{"compound": "olivine-type Mg2GeSe4", "system": "selenium vacancy (V_Se), 8d site (0.17, 0.52, 0.25)", "method": "r2SCAN with HSE06 band edges", "remark": "further charges may be stable", "no. of unpaired electrons for defect charge +2": 0.00, "no. of unpaired electrons for defect charge +1": 1, "no. of unpaired electrons for defect charge 0": 0.00}